{"formula": "monoclinic LaPtAu11", "sg": "C2/m, monoclinic", "xc": "DFT (r2SCAN)", "hull distance [meV atom⁻¹]": 32, "E_coh per atom [eV per atom]": 3.90, "DOS at EF [per eV per atom]": 0.28, "unrenormalized Sommerfeld coefficient γ0 [mJ/(mol K²)]": 8.7, "volumetric mass density [g cm⁻³]": 16.68, "energy of formation including the spin-orbit interaction [eV per atom]": -0.261}
{"formula": "tetragonal Pt3Ge", "sg": "I4/mcm, tetragonal", "xc": "DFT (r2SCAN)", "hull distance [meV atom⁻¹]": 13, "E_coh per atom [eV per atom]": 5.54, "DOS at EF [per eV per atom]": 0.17, "unrenormalized Sommerfeld coefficient γ0 [mJ/(mol K²)]": 1.60, "volumetric mass density [g cm⁻³]": 17.88, "energy of formation including the spin-orbit interaction [eV per atom]": -0.274}
{"formula": "Y6CuBi2", "sg": "P-62m", "xc": "r2SCAN+rVV10", "hull distance [meV atom⁻¹]": 0.0, "E_coh per atom [eV per atom]": 4.51, "DOS at EF [per eV per atom]": 0.61, "unrenormalized Sommerfeld coefficient γ0 [mJ/(mol K²)]": 12.96, "volumetric mass density [g cm⁻³]": 6.67, "energy of formation including the spin-orbit interaction [eV per atom]": -0.571}
{"formula": "tetragonal Ba7AuBi2O2", "sg": "I4/mmm, tetragonal", "xc": "r2SCAN+rVV10", "hull distance [meV atom⁻¹]": 48, "E_coh per atom [eV per atom]": 4.08, "DOS at EF [per eV per atom]": 0.05, "unrenormalized Sommerfeld coefficient γ0 [mJ/(mol K²)]": 1.6, "volumetric mass density [g cm⁻³]": 6.52}
{"formula": "hexagonal CaRu2", "sg": "P63/mmc, hexagonal", "xc": "DFT (r2SCAN)", "hull distance [meV atom⁻¹]": 67, "E_coh per atom [eV per atom]": 4.82, "DOS at EF [per eV per atom]": 1.14, "unrenormalized Sommerfeld coefficient γ0 [mJ/(mol K²)]": 8.04, "volumetric mass density [g cm⁻³]": 7.62}
{"formula": "rhombohedral Ir3RhCo4", "sg": "R3m, rhombohedral", "case": "(11-20)-oriented surface, 5.3-Å-thick slab", "xc": "PBEsol+DMFT", "Sommerfeld coefficient γ [mJ/(mol K²)]": 170.32}
{"formula": "monoclinic Ce2Pd4In5", "sg": "P21/m, monoclinic", "xc": "DFT (r2SCAN)", "hull distance [meV atom⁻¹]": 11, "E_coh per atom [eV per atom]": 4.02, "DOS at EF [per eV per atom]": 0.49, "unrenormalized Sommerfeld coefficient γ0 [mJ/(mol K²)]": 12.6, "volumetric mass density [g cm⁻³]": 9.09}
{"formula": "YAg2Si2", "sg": "I4/mmm", "xc": "DFT (r2SCAN)", "hull distance [meV atom⁻¹]": 0.0, "E_coh per atom [eV per atom]": 4.26, "DOS at EF [per eV per atom]": 0.19, "unrenormalized Sommerfeld coefficient γ0 [mJ/(mol K²)]": 2.25, "volumetric mass density [g cm⁻³]": 6.52}